crystal; space group; system; functional; result
AlSc₄AgSe₈; P4̄2m; -; OFR2; hole effective mass mh* harmonically averaged over directions 1.280 m_e
C₁₀H₈Cl₂CuI₂N₂; P1̄; under uniaxial strain of +1% in the [100] direction; r2SCAN meta-GGA; "hole effective mass mh* harmonically averaged over directions 1.958 m_e; largest atomic spin magnetic moment 0.596 μB"
Zn₃CaS₂Se₂; Amm2; -; r2SCAN+rVV10; hole effective mass mh* harmonically averaged over directions 0.515 m_e
Ag2Al2Se3S; C2; -; DFT-LDA; "hole effective mass mh* harmonically averaged over directions 0.384 m_e; shear modulus (VRH average) 18.17 GPa; polycrystalline Young's modulus (Hill) 48.93 GPa; highest zone-center phonon frequency of the computed cell 421.4 cm⁻¹; enthalpy of mixing ΔH_mix from the I4̄2d end members AgAlSe₂ and AgAlS₂ 2.543 meV/atom; ν (Hill average) 0.346"